We ran PET-MAD-S 1.6 (machine-learned potential) on cubic Pd1 Pt1 Y2 (Fm-3m) and found that its longitudinal acoustic velocity (polycrystalline average) is 3.632 km s⁻¹, its speed of sound (shear waves, polycrystal) is 1.790 km s⁻¹ and its Debye temperature derived from elastic moduli is 215.9 K.
We ran PET-OMAD-S (machine-learned potential) on cubic Na3 S4 Sb1 (P-43m) and found that its longitudinal acoustic velocity (polycrystalline average) is 4.205 km s⁻¹, its speed of sound (shear waves, polycrystal) is 2.382 km s⁻¹ and its Debye temperature derived from elastic moduli is 257.9 K.
We ran PBEsol on monoclinic C4 Ca3 Mn1 (C2/m) and found that its longitudinal acoustic velocity (polycrystalline average) is 6.227 km s⁻¹, its speed of sound (shear waves, polycrystal) is 3.475 km s⁻¹ and its Debye temperature derived from elastic moduli is 465.8 K.
When monoclinic Ge5 Sn1 V3 (C2) is calculated with PBEsol, the longitudinal acoustic velocity (polycrystalline average) is 5.869 km s⁻¹, the speed of sound (shear waves, polycrystal) is 3.514 km s⁻¹ and the Debye temperature derived from elastic moduli is 468.7 K.
When orthorhombic Co1 Rh1 (Pnma) is calculated with PBEsol, the longitudinal acoustic velocity (polycrystalline average) is 5.898 km s⁻¹, the speed of sound (shear waves, polycrystal) is 3.173 km s⁻¹ and the Debye temperature derived from elastic moduli is 459.2 K.
We ran PBEsol on tetragonal Al1 Pu1 (P4/mmm) and found that its longitudinal acoustic velocity (polycrystalline average) is 3.287 km s⁻¹, its speed of sound (shear waves, polycrystal) is 2.055 km s⁻¹ and its Debye temperature derived from elastic moduli is 248.8 K.
When monoclinic Cd2 Mg2 S3 Te1 (Pm) is calculated with PBEsol (remark: doubtful: it relaxed to a cell whose proportions differ from the given one's by over 8%), the longitudinal acoustic velocity (polycrystalline average) is 3.474 km s⁻¹, the speed of sound (shear waves, polycrystal) is 1.787 km s⁻¹ and the Debye temperature derived from elastic moduli is 199.6 K.
When tetragonal Fe1 Ni4 Pd3 (I4/mmm) is calculated with r2SCAN, the longitudinal acoustic velocity (polycrystalline average) is 5.520 km s⁻¹, the speed of sound (shear waves, polycrystal) is 2.886 km s⁻¹ and the Debye temperature derived from elastic moduli is 414.3 K.